DFT results

With r²SCAN, we obtain for tetragonal HgCuAgSiS₄ in #82 a hole mass (in the ab plane) of 1.1 m_e and a hole mass (along c) of 1.4 m_e.

Calculations on triclinic C₂₁H₁₅N₃O in #2 with r2SCAN+rVV10 yield a hole mass (at 7° from a) of 7.2 m_e and a hole mass (at 6° from the normal to the ab plane) of 33 m_e.

Calculations on rhombohedral La₂O₃ in #148 with r²SCAN yield a hole mass (in the ab plane) of 1.8 m_e and a hole mass (along c) of 5.9 m_e.

With r2SCAN+rVV10, we obtain for rhombohedral CuKRb₂Cs₂Sb₂ in #166 a hole mass (in the ab plane) of 2.5 m_e and a hole mass (along c) of 17 m_e.

Calculations on monoclinic PdS₂ in #12 with r2SCAN+rVV10 yield a hole mass (at 14° from the normal to the bc plane) of 0.46 m_e, a hole mass (along b) of 0.85 m_e and a hole mass (at 14° from c) of 1.8 m_e.

Calculations on orthorhombic IrGa₂BiO₈ in #65 with r²SCAN yield a hole mass (along a) of 2.2 m_e and a hole mass (along b) of 10 m_e.

Calculations on tetragonal MoLaO₄ in #88 with r2SCAN+U yield a hole mass (in the ab plane) of 4.5 m_e and a hole mass (along c) of 4.0 m_e.

Calculations on monoclinic MnLi₃H₇ in #8 with r²SCAN yield a hole mass (at 13° from the normal to the bc plane) of 24 m_e.

With r2SCAN+rVV10, we obtain for monoclinic CeTl₂Sb₂S₆ in #12 a hole mass (at 5° from [10−1]) of 0.57 m_e, a hole mass (along b) of 1.1 m_e and a hole mass (at 12° from [101]) of 4.5 m_e.

Calculations on tetragonal BiBa₅SbO₂ in #123 with r2SCAN+rVV10 yield a hole mass (in the ab plane) of 0.27 m_e and a hole mass (along c) of 0.53 m_e.

With r2SCAN+U, we obtain for Ba2Fe3HP6O22 in P-1 a hole mass (at 18° from a) of 6.7 m_e and a hole mass (at 18° from the normal to the ac plane) of 21 m_e.

With r2SCAN+rVV10, we obtain for orthorhombic ZnBiCsTe₃ in #63 a hole mass (along a) of 0.34 m_e, a hole mass (along c) of 0.58 m_e and a hole mass (along b) of 0.91 m_e.